Formula  Symmetry  Functional  Result
CaMn5Cl12  C2/m  r²SCAN+U+rVV10  elastic shear modulus 12.2 GPa; tensile modulus 31.1 GPa; Poisson ratio 0.27; mass density 2.90 g/cm³; inverse volume compressibility 19.8 GPa; universal anisotropic index 2.4
LiLuSi2O6  R-3  r²SCAN  average ε_∞ 3.125; directionally averaged long-wavelength refractive index 1.768; extraordinary minus ordinary refractive index 0.120
Ti2AsTe2  R-3m  r²SCAN+rVV10  B_0 44 GPa
Mg8PdAu2  Immm  r²SCAN  per-atom electron population of the occupied Pd(4d) states 9.7; Pd 4d-band center vs. E_F (occupied states) -3.16 eV; per-atom electron population of the occupied Au(5d) states 9.8; Au 5d-band center vs. E_F (occupied states) -5.29 eV